Calculated properties

Formula & Symmetry & System & Functional & Remark & Result \\
\hline
BaFeLaO₆Ru & I4̄, no. 82 & - & DFT-r2SCAN & - & energy of formation -2.43 eV per atom \\
TaSiSe & P4/nmm & - & r²SCAN+rVV10 & - & reflectance (450 nm) 40 %; reflectance (550 nm) 35 %; reflectance (633 nm) 39 %; reflectance (650 nm) 39 % \\
amorphous Ge33Te49S18 & - & - & r²SCAN+rVV10 & a learned potential made the glass & density 4.78 g/cm³ \\
Al₂NiSc & Cmcm, no. 63 & (0 2 1) surface, Sc-terminated, with Al beneath & DFT-r2SCAN & - & surface energy 1.83 J/m² \\
CaYIr2 & P4/mmm & - & DFT-r2SCAN & - & lowest optical phonon at the zone centre (negative if imaginary) 99.43 cm⁻¹ \\
Ag₃CaY₂ & P4/mmm, no. 123 & - & DFT-r2SCAN & - & bulk modulus 58 GPa \\
Hf3S2Se3Te & Cm & sheet, 1 layer & rVV10 & - & cleavage energy 0.35 J/m² \\
Ca3Ga4Ge4 & Immm & - & DFT-r2SCAN & - & volume 21.4 Å³ per atom \\
I4/mcm Pt₃Ge(112)/I4̄2d ZnGeAs₂(110) interface & - & - & r²SCAN+rVV10 & this method failed a lab check: work of separation & work of separation 1.97 J/m² \\
ScIrGa2 & P21/m & 193Ir Mössbauer spectrum & DFT-r2SCAN & - & isomer shift against Ir metal (Ir) 0.60 mm/s \\
BiMgRuO6 & P-31c & - & DFT-r2SCAN & - & electron density of states mass 3.0 m_e; effective density of conduction states at 300 K 1.3e+20 per cm³; distance to the next conduction band of its spin 0.00 eV; hole mass 2.4 m_e; hole density of states mass 3.2 m_e; effective density of valence states at 300 K 1.4e+20 per cm³ \\
Ag₂As₂O₇ & C2/m, no. 12 & - & DFT-r2SCAN & - & elastic constant (C44) 53.0 GPa; elastic constant (C55) 42.4 GPa; elastic constant (C66) 25.4 GPa; elastic constant (C15) 16.0 GPa; elastic constant (C25) 37.3 GPa; elastic constant (C35) 39.2 GPa \\
BaI₄O₁₂Pd & P1, no. 1 & electrons in the conduction band & HSE06+SOC & - & Seebeck coefficient at 900 K (doping 1e+18 per cm³) -750 μV/K; Seebeck coefficient at 900 K (doping 1e+19 per cm³) -552 μV/K; Seebeck coefficient at 900 K (doping 1e+20 per cm³) -353 μV/K; Seebeck coefficient at 900 K (doping 1e+21 per cm³) -147 μV/K \\
TiMn3Pt12 & P4/mmm & - & r²SCAN+SOC & - & spin magnetisation 0.68 T \\
orthorhombic ZnSiN2 & Pna21 & In substituting for Si, 1 in 8 & DFT-r2SCAN & - & net spin moment of the cell 1 μB; largest spin moment on one atom 0.147 μB \\
Si(111)/Y₃Si₅ interface, with Cl segregation & - & - & DFT-r2SCAN & - & interface energy -0.01 J/m² \\